DFT results

r2SCAN+U gives Co₇CaF₁₆ (No. 97) a largest atomic moment of 2.71 μB, a magnetisation of 0.14 T and a lead of parallel spins over the best other order of -10 meV per magnetic atom.
r2SCAN+rVV10 and r2SCAN predicts that MgAg₂SiSe₄ (No. 121) has a largest shear thickness coupling k2 of 4.4 %, a largest clamped film e31f of 0.31 C/m² and a largest harvesting figure of 1.2 GPa.
r2SCAN predicts that MnCrW (No. 74) has a shear modulus of 102 GPa, a Young's modulus of 268 GPa, a Poisson ratio of 0.31, a density of 12.5 g/cm³, a hydrostatic bulk modulus of 232 GPa and a universal anisotropy index of 0.24.
r2SCAN predicts that Zn₂BaF₇ (No. 65) has a magnetisation of 0.089 T and a spin polarisation at Fermi level of -100 %.
r2SCAN+rVV10 gives HfPSe (No. 129) a resistivity times mean free path along worst axis of 183 ×10⁻¹⁶ Ω m².
r2SCAN+DMFT at 600 K with a fixed double counting, paramagnetic gives FeNiSi (Pnma) (double counting: fixed, bands: r2scan, kelvin: 600) a paramagnet's gap by DMFT of 0.0 eV.
r2SCAN gives Mn₂PuGdAs₂O₂ (No. 99) a calculated whole band gap of the insulating spin of 0.73 eV.
r2SCAN gives Al₂AgLiSe₄ (No. 82) a lattice thermal conductivity along a at 300 K by the Boltzmann equation in r2SCAN of 2.48 W/(m K), a lattice thermal conductivity along b at 300 K by the Boltzmann equation in r2SCAN of 2.48 W/(m K), a lattice thermal conductivity along c at 300 K by the Boltzmann equation in r2SCAN of 2.27 W/(m K), a free path beyond which half of the heat is carried at 300 K by the Boltzmann equation in r2SCAN of 73.4 nm, a mean lattice thermal conductivity with one isotope of each element at 300 K by the Boltzmann equation in r2SCAN of 2.43 W/(m K) and a share of the heat-carrying phonons' scattering that is by four-phonon collisions at 300 K by the Boltzmann equation in r2SCAN of 23.5 %.
rVV10 gives Au₂CdF₈ (No. 12) (remark: doubtful) a mean electron mass of 1.50 m_e.
r2SCAN+rVV10 shifted to the HSE06 gap gives C₂₂H₂₂N₆O₄ (No. 2) an onset of direct absorption at 1 per μm of 3.62 eV, a calculated onset above band gap of 0.03 eV, an onset of direct absorption at 10 per μm of 4.21 eV, a direct absorption at 589 nm of 0.00 per μm and an efficiency of an ideal solar cell 0.5 μm thick by direct absorption of 0.7 %.
r2SCAN+U predicts that Cu₄BrCl₅ (No. 59) has a volume of 21.2 Å³/atom.
r2SCAN predicts that Cu₂LiSe₂ (No. 164) has a field gradient Vzz (Li) of 0.00 ×10²¹ V/m², a field gradient Vzz (Cu) of 0.55 ×10²¹ V/m², a field gradient's asymmetry (Cu) of 0.00, a quadrupole coupling size (Cu) of 2.94 MHz, a highest NQR line (Cu) of 1.47 MHz and a field gradient Vzz (Se) of -2.81 ×10²¹ V/m².
r2SCAN+U predicts that cobalt dioxide (No. 60) has a sunlight absorbed by an opaque piece of 64 %, a daylight through a 10 nm film of 54 %, a width of hyperbolic range of 0.00 eV and a mean interband ε2 from 800 to 2500 nm of 13.
r2SCAN predicts that BaPd4CuSb2 (R-3m) has a width of hyperbolic range of 0.32 eV and a mean interband ε2 from 800 to 2500 nm of 26.
MACE-MPA-0+D3(BJ) (machine-learned potential) gives Zn₃CdS₂Se₂ (No. 160) a shear modulus (Hill average) of 21.68 GPa, a Young's modulus (Hill average) of 58.37 GPa, an elastic constant C11 of 91.72 GPa, an elastic constant C12 of 49.65 GPa, an elastic constant C13 of 41.46 GPa and an elastic constant C33 of 121.8 GPa.
MACE-MPA-0 (machine-learned potential) predicts that Nb₂SrBaO₆ (No. 225) has an energy of formation of -2.91 eV/atom.